We ran r2SCAN meta-GGA on Fe15Ge (Cmmm) and found that its energy above hull is 0.0 meV/atom, its cohesive energy is 4.65 eV/atom, its states at Fermi level is 0.50 per eV per atom, its unenhanced Sommerfeld coefficient is 18.7 mJ/(mol K²) and its density is 8.00 g/cm³.